Calculated properties

r²SCAN+rVV10 predicts that Pm-3m BaMoO3(100) on I4/mmm Ba2HfS4(001) has a d_min (film–substrate) of 2.41 angstrom and an interface dipole of -0.12 eV.

r²SCAN+rVV10 predicts that orthorhombic NbB(010) on a cubic BN(100) substrate has a d_min (film–substrate) of 1.93 angstrom and an interface dipole of -2.87 eV.

r²SCAN+rVV10 predicts that cubic YPt3(100) on a tetragonal CaHCl(001) substrate has a d_min (film–substrate) of 2.55 angstrom and an interface dipole of 0.77 eV.

r²SCAN+rVV10 gives tetragonal W2B(001) on a monoclinic Al2O3(100) substrate a d_min (film–substrate) of 2.33 angstrom and an interface dipole of 1.93 eV.

r²SCAN+rVV10 predicts that trigonal SiO2(10-10) on a hexagonal CuAlO2(11-20) substrate has a d_min (film–substrate) of 1.69 angstrom.

r²SCAN+rVV10 predicts that orthorhombic NiGe(011) on an orthorhombic MgGeN2(100) substrate has a d_min (film–substrate) of 1.91 angstrom and an interface dipole of 0.93 eV.

r²SCAN+rVV10 gives cubic LaCd(100) on a cubic BaZrO3(100) substrate a d_min (film–substrate) of 2.64 angstrom and an interface dipole of 0.957 eV.

r²SCAN+rVV10 gives orthorhombic ZrO2(100) on a cubic Sc4C3(100) substrate a d_min (film–substrate) of 2.01 angstrom.

r²SCAN+rVV10 gives tetragonal IrO2(110) on a tetragonal ZnIn2Te4(100) substrate a d_min (film–substrate) of 1.97 angstrom and an interface dipole of 0.827 eV.

r²SCAN+rVV10 predicts that cubic TaC(100) on a monoclinic ScTaO4(010) substrate has a d_min (film–substrate) of 2.18 angstrom and an interface dipole of 0.47 eV.

r²SCAN+rVV10 predicts that P-421m BaTe3(100) on Fd-3m Si(111) has a d_min (film–substrate) of 2.50 angstrom.

r²SCAN+rVV10 predicts that cubic Pt(111) on a trigonal GeO2(10-11) substrate has a d_min (film–substrate) of 1.97 angstrom.